First-principles data

Within DFT-PBE, anti-Ruddlesden-Popper Sr4P2O (#139) is found to have a volume of the conventional unit cell (Z = 2) of 375.1 Å³ and a volume per atom of 26.79 Å³. Within r2SCAN-L, hexagonal RuTi6TeSe (#174) is found to have a unit cell volume of 153.2 Å³, a number of atoms in the cell of 9 and a volume per atom of 17.02 Å³. LiMgPtBi (F-43m) was studied in rMS-RPBEl, where its cell volume V (16 atoms) equals 295.7 Å³ and its volume per atom equals 18.48 Å³. Within Stillinger-Weber (force field), Zn2SeTe (P-4m2) is found to have a unit cell volume of 102.6 Å³ and a number of formula units Z of 1. monoclinic ordered Al0.5Ga1.5BP3 (#6) was studied in SevenNet-0+D3(BJ) (machine-learned potential), where its unit cell volume (12 atoms) equals 202.0 Å³ and its volume per atom equals 16.84 Å³. trigonal RhFeBaO6 (#149) was studied in MACE-MPA-0 (machine-learned potential), where its unit cell volume equals 137.7 Å³ and its number of formula units Z equals 1. hexagonal AlMo2WC2 (#194) was studied in SevenNet-0 (machine-learned potential), where its unit cell volume equals 148.1 Å³, its number of atoms in the cell equals 12 and its volume per atom equals 12.34 Å³. Within DFT-r2SCAN, rhombohedral Zn3Li4S5 (#160) is found to have a unit cell volume (hexagonal axes) of 642.6 Å³, a number of formula units Z of 3 and a volume per atom of 17.85 Å³. Within DFT-HSE06, rhombohedral AgNiIrBa (#160) is found to have a volume of the conventional unit cell (hexagonal axes) of 269.5 Å³ and a number of formula units Z of 3. monoclinic VFePb2O6 (#6) was studied in r2SCAN+U, where its volume of the conventional unit cell (10 atoms) equals 134.0 Å³. cubic AgPtZr6 (#200) was studied in DFT-PBEsol, where its unit-cell volume equals 160.2 Å³ and its number of atoms in the cell equals 8. Within PET-OMAD-S (machine-learned potential), tetragonal Ga4V2Ca (#139) is found to have a unit cell volume of 222.4 Å³, a number of formula units Z of 2 and a volume per atom of 15.88 Å³. Within vdW-DF-cx, rhombohedral ZnGaInO4 (#160) is found to have a volume of the conventional unit cell (hexagonal axes, Z = 3) of 252.1 Å³. orthorhombic AlNi18Fe4B6 (#44) was studied in DFT-r2SCAN, where its cell volume V (58 atoms) equals 564.3 Å³ and its volume per atom equals 9.730 Å³. rhombohedral AlZn2Pd4Ca (#166) was studied in DFT-r2SCAN, where its conventional cell volume (hexagonal axes, Z = 3) equals 395.8 Å³. tetragonal ordered W0.5Mo0.5Si1.75Ge0.25 (#107) was studied in AM05, where its unit cell volume (24 atoms) equals 321.7 Å³ and its volume per atom equals 13.41 Å³.